Calculated properties

Mg5PdAu6 (Immm, #71); r²SCAN; E above hull 26 meV atom⁻¹; E_coh per atom 3.33 eV atom⁻¹; D(EF) 0.29 per eV per atom; bare linear specific-heat coefficient γb 8.3 mJ/(mol K²); mass density 11.39 g cm⁻³; ΔHf (incl. SOC) -0.565 eV atom⁻¹
Al2GeO4 (Ama2); r²SCAN; constant-volume heat capacity at 50 K 16.8 J/(mol K); constant-volume heat capacity at 100 K 46.2 J/(mol K); constant-volume heat capacity at 200 K 91.7 J/(mol K); constant-volume heat capacity at 298 K 120.4 J/(mol K); constant-volume heat capacity at 600 K 156.1 J/(mol K); constant-volume heat capacity at 1000 K 167.3 J/(mol K)
La6Bi2AsSe3 (C2/m, #12); r2SCAN+rVV10; E above hull 33 meV atom⁻¹; E_coh per atom 5.34 eV atom⁻¹; D(EF) 0.41 per eV per atom; bare linear specific-heat coefficient γb 11.5 mJ/(mol K²); mass density 6.97 g cm⁻³; ΔHf (incl. SOC) -1.864 eV atom⁻¹
non-crystalline In0.65Ge0.22Zn0.13O1.55; r2SCAN+rVV10 (remark: a learned potential made the glass); phonon contribution to the entropy at 300 K 2.60 k_B per atom; ZPVE 64.5 meV atom⁻¹
Ru3Ir2Ag (P3m1); PBEsol+DMFT; Sommerfeld coefficient γ 16.056 mJ/(mol K²)
CsPrZnTe3 (Cmcm, #63); r2SCAN+rVV10; constant-volume heat capacity at 50 K 87.0 J/(mol K); constant-volume heat capacity at 100 K 126.6 J/(mol K); constant-volume heat capacity at 200 K 143.4 J/(mol K); constant-volume heat capacity at 298 K 146.4 J/(mol K); constant-volume heat capacity at 600 K 148.8 J/(mol K); constant-volume heat capacity at 1000 K 149.4 J/(mol K)
Zr2WCr3 (R-3m, #166); PBEsol+DMFT; Sommerfeld coefficient γ 9.732 mJ/(mol K²)
Mn2Si(P2O7)2 (C2/c, #15); r2SCAN+U; constant-volume heat capacity at 50 K 52 J/(mol K); constant-volume heat capacity at 100 K 139 J/(mol K); constant-volume heat capacity at 200 K 256 J/(mol K); constant-volume heat capacity at 298 K 330 J/(mol K); constant-volume heat capacity at 600 K 443 J/(mol K); constant-volume heat capacity at 1000 K 489 J/(mol K)
Sr2FeGa3 (P63/mmc, #194); r²SCAN; E above hull 192 meV atom⁻¹; E_coh per atom 3.07 eV atom⁻¹; D(EF) 0.32 per eV per atom; bare linear specific-heat coefficient γb 4.50 mJ/(mol K²); mass density 5.40 g cm⁻³
Zr3Ru2RhGa3 (P-62m, #189); r²SCAN; E above hull 41 meV atom⁻¹; E_coh per atom 5.58 eV atom⁻¹; D(EF) 0.67 per eV per atom; bare linear specific-heat coefficient γb 14.22 mJ/(mol K²); mass density 8.63 g cm⁻³
TiRh2Al3 (P4/mmm, #123); r²SCAN; E above hull 46 meV atom⁻¹; E_coh per atom 5.30 eV atom⁻¹; D(EF) 0.29 per eV per atom; bare linear specific-heat coefficient γb 4.08 mJ/(mol K²); mass density 6.51 g cm⁻³
MnPdAs (P21/m, #11); r²SCAN; E above hull 111 meV atom⁻¹; E_coh per atom 3.75 eV atom⁻¹; D(EF) 0.47 per eV per atom; bare linear specific-heat coefficient γb 3.30 mJ/(mol K²); mass density 8.35 g cm⁻³
TiPd4Au (Cmme); r²SCAN; E above hull 50 meV atom⁻¹; E_coh per atom 4.53 eV atom⁻¹; D(EF) 0.64 per eV per atom; bare linear specific-heat coefficient γb 9.00 mJ/(mol K²); mass density 12.14 g cm⁻³; ΔHf (incl. SOC) -0.447 eV atom⁻¹
Mg2RhAu4 (I4/mmm); r²SCAN; E above hull 31 meV atom⁻¹; E_coh per atom 3.62 eV atom⁻¹; D(EF) 0.33 per eV per atom; bare linear specific-heat coefficient γb 5.46 mJ/(mol K²); mass density 12.37 g cm⁻³; ΔHf (incl. SOC) -0.415 eV atom⁻¹
Ca2LaNiPt8 (R-3m, #166); r²SCAN; E above hull 43 meV atom⁻¹; E_coh per atom 5.71 eV atom⁻¹; D(EF) 0.64 per eV per atom; bare linear specific-heat coefficient γb 18.0 mJ/(mol K²); mass density 14.04 g cm⁻³; ΔHf (incl. SOC) -0.830 eV atom⁻¹
Ba2PdCuP2 (P-6m2, #187); r²SCAN; E above hull 11 meV atom⁻¹; E_coh per atom 4.13 eV atom⁻¹; D(EF) 0.22 per eV per atom; bare linear specific-heat coefficient γb 3.18 mJ/(mol K²); mass density 5.86 g cm⁻³
BaGa2As2O7 (R32, #155); r²SCAN; constant-volume heat capacity at 50 K 66 J/(mol K); constant-volume heat capacity at 100 K 122 J/(mol K); constant-volume heat capacity at 200 K 191 J/(mol K); constant-volume heat capacity at 298 K 230 J/(mol K); constant-volume heat capacity at 600 K 276 J/(mol K); constant-volume heat capacity at 1000 K 290 J/(mol K)
cubic perovskite BaNbO3; PBEsol+DMFT; Sommerfeld coefficient γ 4.420 mJ/(mol K²)
tetragonal SiS2; r²SCAN; softest optical mode frequency at q = 0 (negative if unstable) 125.1 cm-1; mean linear thermal expansivity at 300 K 8.984 ×10⁻⁶ K⁻¹; mean Gruneisen parameter ⟨γ⟩ (300 K) 0.512; heat capacity Cp at 300 K 61.05 J/(mol K); standard entropy at 298.15 K 68.37 J/(mol K); vs observed: SiS2 (Ibam): heat capacity 77.5 J/(mol K) (298 K), standard entropy 80.3 J/(mol K) (298 K)
MgRhAu (Cmcm, #63); r²SCAN; E above hull 114 meV atom⁻¹; E_coh per atom 3.85 eV atom⁻¹; D(EF) 0.50 per eV per atom; bare linear specific-heat coefficient γb 3.57 mJ/(mol K²); mass density 11.33 g cm⁻³; ΔHf (incl. SOC) -0.329 eV atom⁻¹
AgInS2 (R-3m); r²SCAN; 50 K vibrational entropy 24.4 J/(mol K); 100 K vibrational entropy 61.6 J/(mol K); 200 K vibrational entropy 116.8 J/(mol K); 298 K vibrational entropy 153.6 J/(mol K); 600 K vibrational entropy 221.6 J/(mol K); 1000 K vibrational entropy 272.0 J/(mol K)
La2AlCrO6 (C2/m, #12); r2SCAN+U; constant-volume heat capacity at 50 K 28 J/(mol K); constant-volume heat capacity at 100 K 75 J/(mol K); constant-volume heat capacity at 200 K 151 J/(mol K); constant-volume heat capacity at 298 K 191 J/(mol K); constant-volume heat capacity at 600 K 232 J/(mol K); constant-volume heat capacity at 1000 K 243 J/(mol K)
xenotime-type GdAsO4; r2SCAN, quasi-harmonic to first order, at constant pressure, with the electrons' part, if any; r2SCAN-calculated heat capacity Cp at 300 K 111.6 J/(mol K)
YMgPd5Si2 (P4/mmm, #123); r²SCAN; E above hull 89 meV atom⁻¹; E_coh per atom 4.73 eV atom⁻¹; D(EF) 0.18 per eV per atom; bare linear specific-heat coefficient γb 3.87 mJ/(mol K²); mass density 7.80 g cm⁻³
Zn2CoO4 (P4122, #91); r2SCAN+U; 50 K vibrational entropy 5.6 J/(mol K); 100 K vibrational entropy 26.6 J/(mol K); 200 K vibrational entropy 78.4 J/(mol K); 298 K vibrational entropy 125.3 J/(mol K); 600 K vibrational entropy 229.6 J/(mol K); 1000 K vibrational entropy 314.3 J/(mol K)
YRu3AlSn (P63/mmc, #194); PBEsol+DMFT; Sommerfeld coefficient γ 23.136 mJ/(mol K²)
V3WMn2 (P4/mmm); r²SCAN; E above hull 30 meV atom⁻¹; E_coh per atom 4.89 eV atom⁻¹; D(EF) 0.36 per eV per atom; bare linear specific-heat coefficient γb 5.10 mJ/(mol K²); mass density 9.01 g cm⁻³; ΔHf (incl. SOC) -0.143 eV atom⁻¹
InGaVF6 (P312, #149); r2SCAN+U; constant-volume heat capacity at 50 K 53.1 J/(mol K); constant-volume heat capacity at 100 K 99.9 J/(mol K); constant-volume heat capacity at 200 K 163.8 J/(mol K); constant-volume heat capacity at 298 K 191.7 J/(mol K); constant-volume heat capacity at 600 K 215.1 J/(mol K); constant-volume heat capacity at 1000 K 221.4 J/(mol K)
La4P2SeCl (P2/m, #10); r2SCAN+rVV10; E above hull 0.0 meV atom⁻¹; E_coh per atom 5.58 eV atom⁻¹; D(EF) 0.42 per eV per atom; bare linear specific-heat coefficient γb 7.84 mJ/(mol K²); mass density 5.55 g cm⁻³
Rh3Si2 (P-3m1, #164); r²SCAN; E above hull 0.0 meV atom⁻¹; E_coh per atom 5.99 eV atom⁻¹; D(EF) 0.23 per eV per atom; bare linear specific-heat coefficient γb 2.70 mJ/(mol K²); mass density 8.79 g cm⁻³
Ni4Mg3In5 (P-43m, #215); PBEsol+DMFT; Sommerfeld coefficient γ 22.02 mJ/(mol K²)
MgAgNiAl (F-43m); PBEsol+DMFT; Sommerfeld coefficient γ 3.824 mJ/(mol K²)